First-principles data

compound, symmetry, theory, result
hexagonal AlPuSiH, "P-6m2, no. 187", r²SCAN, mean Bader charge (Pu) 1.26 e; mean Bader charge (Al) 1.79 e; mean Bader charge (Si) -2.30 e; mean Bader charge (H) -0.75 e
orthorhombic GaIrCa, "Pnma, no. 62", r²SCAN, mean Bader charge (Ca) 1.37 e; mean Bader charge (Ir) -1.58 e; mean Bader charge (Ga) 0.21 e
Mg2ZrRh, P4mm, r²SCAN, mean Bader charge (Mg) 1.04 e; mean Bader charge (Zr) 0.35 e; mean Bader charge (Rh) -2.44 e
rhombohedral Au₃Sc₄Ge, "R-3m, no. 166", r²SCAN, mean Bader charge (Sc) 1.61 e; mean Bader charge (Au) -1.58 e; mean Bader charge (Ge) -1.71 e
VMo4Ir5, P4/mmm, r²SCAN, mean Bader charge (V) 1.18 e; mean Bader charge (Mo) 0.86 e; mean Bader charge (Ir) -0.93 e
hexagonal lutetium scandate (LuScO₃), "P6₃cm, no. 185", r²SCAN, mean Bader charge (Lu) 2.22 e; mean Bader charge (Sc) 2.06 e; mean Bader charge (O) -1.43 e
monoclinic SrTeO₃·H₂O, "P2₁/c, no. 14", r2SCAN+rVV10, mean Bader charge (Sr) 1.68 e; mean Bader charge (H) 0.63 e; mean Bader charge (Te) 2.29 e; mean Bader charge (O) -1.30 e
Sr2Cu3AuGa4, P-4m2, r²SCAN, mean Bader charge (Sr) 1.38 e; mean Bader charge (Cu) -0.47 e; mean Bader charge (Au) -1.03 e; mean Bader charge (Ga) -0.08 e
tetragonal Ru₂TcHf₃, "P4/mmm, no. 123", r²SCAN, mean Bader charge (Hf) 1.50 e; mean Bader charge (Tc) -1.42 e; mean Bader charge (Ru) -1.54 e
La3In3Al2, Cmcm, r²SCAN, mean Bader charge (La) 1.25 e; mean Bader charge (In) -1.15 e; mean Bader charge (Al) -0.14 e
orthorhombic AlCa, "Pmmn, no. 59", r²SCAN, mean Bader charge (Ca) 1.24 e; mean Bader charge (Al) -1.24 e
rhombohedral Fe₃Nb, "R-3m, no. 166", r²SCAN, mean Bader charge (Nb) 1.00 e; mean Bader charge (Fe) -0.33 e
monoclinic Rh₂Sc₃Si₄, "C2/m, no. 12", r²SCAN, mean Bader charge (Sc) 1.57 e; mean Bader charge (Rh) -1.38 e; mean Bader charge (Si) -0.49 e
monoclinic HfTeS₄, "C2/m, no. 12", r2SCAN+rVV10, mean Bader charge (Hf) 2.23 e; mean Bader charge (Te) 1.31 e; mean Bader charge (S) -0.88 e
monoclinic NbGdSr₂O₆, "P2₁/c, no. 14", r²SCAN, mean Bader charge (Sr) 1.62 e; mean Bader charge (Gd) 2.12 e; mean Bader charge (Nb) 2.87 e; mean Bader charge (O) -1.37 e
Y2RuPt, P4/mmm, r²SCAN, mean Bader charge (Y) 1.63 e; mean Bader charge (Ru) -1.58 e; mean Bader charge (Pt) -1.68 e
tetragonal Au₃Pd₁₂Mn, "P4/mmm, no. 123", r²SCAN, mean Bader charge (Mn) 0.98 e; mean Bader charge (Pd) -0.04 e; mean Bader charge (Au) -0.16 e
monoclinic TiCoBi₂O₆, "P2₁/c, no. 14", r2SCAN+U, mean Bader charge (Bi) 1.98 e; mean Bader charge (Co) 1.41 e; mean Bader charge (Ti) 2.35 e; mean Bader charge (O) -1.29 e
CaCd2F6, P42/mnm, r²SCAN, mean Bader charge (Ca) 1.69 e; mean Bader charge (Cd) 1.52 e; mean Bader charge (F) -0.79 e
tetragonal Cr₂La₂BaO₇, "I4/mmm, no. 139", r2SCAN+U, mean Bader charge (Ba) 1.56 e; mean Bader charge (La) 2.10 e; mean Bader charge (Cr) 1.85 e; mean Bader charge (O) -1.35 e
cubic Rh₆Fe₂B, "Fm-3m, no. 225", r²SCAN, mean Bader charge (Fe) 0.83 e; mean Bader charge (Rh) -0.33 e; mean Bader charge (B) 0.30 e
Sr2CoTiO6, P4/mmm, r2SCAN+U, mean Bader charge (Sr) 1.63 e; mean Bader charge (Co) 1.78 e; mean Bader charge (Ti) 2.37 e; mean Bader charge (O) -1.24 e
monoclinic CrMn₃Li₃O₈, "C2/m, no. 12", r2SCAN+U, mean Bader charge (Li) 0.91 e; mean Bader charge (Mn) 1.85 e; mean Bader charge (Cr) 1.80 e; mean Bader charge (O) -1.26 e
rhombohedral AgPtPd₂Sc₄, "R-3m, no. 166", r²SCAN, mean Bader charge (Sc) 1.61 e; mean Bader charge (Pd) -1.55 e; mean Bader charge (Pt) -2.10 e; mean Bader charge (Ag) -1.24 e
monoclinic zinc metasilicate pyroxene, -, r²SCAN, mean Bader charge (Zn) 1.39 e; mean Bader charge (Si) 3.33 e; mean Bader charge (O) -1.58 e
RbAgCeBr5, C2/c, r2SCAN+U, mean Bader charge (Rb) 0.88 e; mean Bader charge (Ag) 0.51 e; mean Bader charge (Ce) 2.00 e; mean Bader charge (Br) -0.68 e
rhombohedral Pb₃I₄Br₂, "R-3m, no. 166", r2SCAN+rVV10, mean Bader charge (Pb) 1.06 e; mean Bader charge (I) -0.49 e; mean Bader charge (Br) -0.61 e
monoclinic Ca(N₃)₂·2H₂O, "P2₁/c, no. 14", r2SCAN+rVV10, mean Bader charge (Ca) 1.66 e; mean Bader charge (O) -1.29 e; mean Bader charge (N) -0.26 e; mean Bader charge (H) 0.62 e
hexagonal CuScGe, "P6₃mc, no. 186", r²SCAN, mean Bader charge (Sc) 1.56 e; mean Bader charge (Cu) -0.52 e; mean Bader charge (Ge) -1.05 e
monoclinic URb₂O₂I₄, "C2/m, no. 12", r2SCAN+rVV10, mean Bader charge (Rb) 0.85 e; mean Bader charge (U) 2.63 e; mean Bader charge (O) -0.93 e; mean Bader charge (I) -0.62 e
tetragonal Mn₄ZrAs₂, "P4₂/mnm, no. 136", r²SCAN, mean Bader charge (Zr) 1.50 e; mean Bader charge (Mn) 0.30 e; mean Bader charge (As) -1.36 e
orthorhombic GaRhRuSc, "Pmmm, no. 47", r²SCAN, mean Bader charge (Sc) 1.54 e; mean Bader charge (Ru) -0.87 e; mean Bader charge (Rh) -0.96 e; mean Bader charge (Ga) 0.28 e